Simulation summary

Task: estimate the MACE-MPA-0 (machine-learned potential) result for TlCaSbBr2Cl4 (space group C2, No. 5).
Answer: unit cell volume 659.1 Å³ and number of formula units Z 2

Q: What does EAM (force field) give for Co6W7 (space group R-3m, No. 166)?
A: The unit cell volume (hexagonal axes, Z = 3) is 552.0 Å³ and the volume per atom is 14.15 Å³.

Q: What does Stillinger-Weber (force field) give for Zn5STe4 (space group I-4m2, No. 119)?
A: The unit cell volume is 531.2 Å³ and the number of formula units Z is 2.

Task: estimate the r²SCAN result for V3Te2 (space group I4/mmm, No. 139).
Answer: unit cell volume 209.7 Å³ and number of atoms in the cell 10

Task: estimate the LDA result for Nb4Hf (space group R-3m, No. 166).
Answer: unit cell volume (hexagonal axes, 15 atoms) 268.9 Å³

Q: What does r²SCAN+rVV10 give for BiPtBa (space group Imma, No. 74)?
A: The unit cell volume (Z = 4) is 373.8 Å³ and the volume per atom is 31.15 Å³.

Q: What does SevenNet-l3i5 (machine-learned potential) give for TaZrTi2O8 (space group P422)?
A: The unit cell volume (Z = 1) is 126.5 Å³.

Q: What does LDA give for SiC (space group P-6m2, No. 187)?
A: The unit cell volume (2 atoms) is 17.71 Å³.

Task: estimate the r²SCAN result for Dy2O3 (space group Ia-3).
Answer: unit cell volume (Z = 16) 1190 Å³

Task: estimate the SevenNet-0+D3(BJ) (machine-learned potential) result for Rb2TiCl4Br2 (space group I4/mmm).
Answer: unit cell volume 520.4 Å³, number of formula units Z 2 and volume per atom 28.91 Å³

Task: estimate the PBE+U result for CrMnO4 (space group P2_1/c, No. 14).
Answer: unit cell volume 116.9 Å³, number of atoms in the cell 12 and volume per atom 9.740 Å³

Task: estimate the MS-PBEl result for TiWC2 (space group P-6, No. 174).
Answer: unit cell volume (12 atoms) 135.2 Å³

Q: What does EAM (force field) give for Ag (space group I4/mmm, No. 139)?
A: The unit cell volume is 35.16 Å³ and the number of atoms in the cell is 2.

Q: What does MACE-MPA-0 (machine-learned potential) give for SrO2 (space group C2/c, No. 15)?
A: The unit cell volume is 187.0 Å³ and the number of formula units Z is 4.

Q: What does r²SCAN give for TaRu3 (space group Imm2)?
A: The unit cell volume is 116.1 Å³ and the number of atoms in the cell is 8.

Q: What does PET-OMat-S (machine-learned potential) give for NbWMo (space group Cmcm)?
A: The unit cell volume is 200.2 Å³ and the number of atoms in the cell is 12.